Computed values

DFT-r2SCAN gives cubic HoCu4Ag (F-43m, #216) a unit-cell volume of 350.9 Å³, a number of formula units Z of 4 and a volume per atom of 14.62 Å³.

DFT-PBEsol predicts that rhombohedral AgPSe2 (R-3m, #166) has a unit-cell volume (hexagonal axes) of 231.3 Å³ and a number of formula units Z of 3.

DFT-HSE06 predicts that tetragonal lutetium oxide chloride (P4/nmm, #129) has a unit-cell volume of 112.3 Å³ and a number of atoms in the cell of 6.

DFT-PBE predicts that B5AlN6 (P31m) has a unit-cell volume (Z = 1) of 79.82 Å³.

DFT-r2SCAN predicts that orthorhombic Cs3AuGe4 (Pmmn, #59) has a unit-cell volume (16 atoms) of 589.3 Å³ and a volume per atom of 36.83 Å³.

DFT-HSE06 gives chalcopyrite CGSe a unit-cell volume (16 atoms) of 354.5 Å³.

DFT-PBEsol predicts that trigonal Ca2YO3 (P-3m1, #164) has a unit-cell volume (Z = 1) of 80.66 Å³.

r²SCAN+SOC predicts that hexagonal Ba2Zn2SiGa (P-6m2, #187) has a unit-cell volume (6 atoms) of 166.6 Å³ and a volume per atom of 27.77 Å³.

DFT-r2SCAN predicts that trigonal AgScZrTiTe6 (P312, #149) has a unit-cell volume of 290.7 Å³, a number of atoms in the cell of 10 and a volume per atom of 29.07 Å³.

MACE-MPA-0+D3(BJ) (machine-learned potential) gives tetragonal SnMgO2 (P4mm, #99) a unit-cell volume (4 atoms) of 68.53 Å³.

PET-OMAD-S (machine-learned potential) gives L11 PtCu (R-3m, #166) a unit-cell volume (hexagonal axes) of 80.27 Å³ and a number of atoms in the cell of 6.

rev-vdW-DF2 gives orthorhombic Sn2CdO3 (Cmme, #67) a unit-cell volume of 424.0 Å³, a number of atoms in the cell of 24 and a volume per atom of 17.67 Å³.